SrPdSb, thin (112̄0)-oriented layer, ~9 Å thick, indexed on the ordered crystal's axes
functional: PBEsol+DMFT
electronic heat capacity coefficient γ: 5.484 mJ/(mol K²)

MoPt2-type VPt2 (Immm)
functional: PBEsol+DMFT
electronic heat capacity coefficient γ: 6.204 mJ/(mol K²)

CrIr₃ (No. 221)
functional: PBEsol+DMFT
electronic heat capacity coefficient γ: 16.224 mJ/(mol K²)

Ti₄Al₃ (No. 191), [11̄00]–[0001] shear strain: +3%
functional: PBEsol+DMFT
electronic heat capacity coefficient γ: 11.032 mJ/(mol K²)

PtNi8 (I4/mmm), (110) surface, 10.6 Å film
functional: PBEsol+DMFT
electronic heat capacity coefficient γ: 258.12 mJ/(mol K²)

NiCuS₄ (No. 15)
functional: PBEsol+DMFT
electronic heat capacity coefficient γ: 13.512 mJ/(mol K²)

Fe₂BC₃ (No. 42)
functional: PBEsol+DMFT
electronic heat capacity coefficient γ: 47.670 mJ/(mol K²)

Co₂Pt₂Ni₃ (No. 8)
functional: PBEsol+DMFT
electronic heat capacity coefficient γ: 129.22 mJ/(mol K²)